DFT results

When vanadium ditelluride/monolayer platinum ditelluride is calculated with r²SCAN+rVV10, the work of separation without relaxation is 0.299 J m⁻², the vertical distance between the monolayer and the surface is 3.54 Å, the contact work function is 4.83 eV and the vacuum-level shift ΔE_vac upon sheet adsorption is -0.242 eV.
We ran r2SCAN on the (100) surface of Mg₂NiRh₅B₂ (magnesium nickel rhodium boride) (No. 127) (Rh termination above Mg) and found that its isotropic surface stress f (tensile positive) is 2.0 N/m.
We ran PBEsol on GaPbIO6 (P312) (+1% biaxial strain in the (0001) plane, other dimensions held) and found that its lowest q = 0 optical phonon frequency ν_opt (minus sign if imaginary) is 75.08 cm-1, its ε_∞ (isotropic average) is 4.712 and its isotropically averaged refractive index n(λ → ∞) is 2.171.
When C₈H₁₆Cu₄I₄S₄ (No. 85) is calculated with r²SCAN+rVV10, the cell volume per atom is 13.9 Å³ per atom.